Calculated properties

With r2SCAN meta-GGA, we obtain for Nb7Ge (Cmcm, No. 63) a magnetization M of 0.00 μB per atom.
Calculations on Tl2Sb2SeS3 (P-1, No. 2) with vdW-DF-cx yield a magnetization M of 0.00 μB per atom.
With HISS, we obtain for a (1 1 0)-oriented inverse Heusler Mn2CoGa surface (F-43m, No. 216) (thickness t = 4.0 Å) a magnetization M of 2.51 μB per atom.
Calculations on Ti2V2Al (C2/m, No. 12) with r2SCAN meta-GGA yield a magnetization M of 0.00 μB per atom.
Calculations on MnCu2Zn (P4/mmm, No. 123) (biaxially strained by -1.5% in the (001) plane) with HSE06 hybrid DFT yield a magnetization M of 0.00 μB per atom.
With r²SCAN+U, we obtain for RbK2VF6 (P21/c, No. 14) a magnetization M of 0.20 μB per atom.
With DFT (PBE), we obtain for Sc5Pb3 (P63/mcm, No. 193) a magnetization M of 0.00 μB per atom.
Calculations on scandium monoselenide (P-6m2, No. 187) with r2SCAN meta-GGA yield a magnetization M of 0.44 μB per atom.
Calculations on MgNiC2O6 (R-3, No. 148) with PBEsol+SOC yield a magnetization M of 0.20 μB per atom.
With HSE06 hybrid DFT, we obtain for V2MoO6 (P-31m, No. 162) (biaxially strained by +3.6% in the (0001) plane) a magnetization M of 0.44 μB per atom.
With r2SCAN meta-GGA, we obtain for MnCu2Al3 (P4/mmm, No. 123) a magnetization M of 0.48 μB per atom.
Calculations on Ta6MnRu (I4/mmm, No. 139) with r2SCAN meta-GGA yield a magnetization M of 0.00 μB per atom.
Calculations on Ca2CeO4 (Pbam, No. 55) with r2SCAN meta-GGA yield a magnetization M of 0.00 μB per atom.
With DFT (PBEsol), we obtain for CoV2Se4 (C2/m, No. 12) a magnetization M of 0.00 μB per atom.
Calculations on AcIr2Sn2 (P4/nmm, No. 129) with r2SCAN meta-GGA yield a magnetization M of 0.00 μB per atom.
With DFT (PBEsol), we obtain for layered lithium chromium oxide (spins antiparallel between neighbouring (0001) planes) a magnetization M of 0.00 μB per atom.
With DFT (PBEsol), we obtain for Mn4Pt2LiCu (C222, No. 21) a magnetization M of 0.03 μB per atom.
Calculations on Hf3Zr3MnTe2 (P-62m, No. 189) with r2SCAN meta-GGA yield a magnetization M of 0.24 μB per atom.
Calculations on Ge2WO5 (P21/c) with r²SCAN+rVV10 yield a magnetization M of 0.00 μB per atom.
With r²SCAN+U, we obtain for AgCoPuCl6 (P-31c) a magnetization M of 0.00 μB per atom.
With AM05, we obtain for AlB2-type CrB2 (P6/mmm) (remark: in its own antiferromagnetic order) a magnetization M of 0.00 μB per atom.
Calculations on Na3PuBr6 (R3, No. 146) with r²SCAN+U yield a magnetization M of 0.50 μB per atom.
Calculations on bismuth telluride (P-3m1, No. 164) with vdW-DF-cx yield a magnetization M of 0.00 μB per atom.
With optB86b-vdW, we obtain for CsPrCuTe3 (Cmcm, No. 63) (remark: 4f moments left out) a magnetization M of 0.00 μB per atom.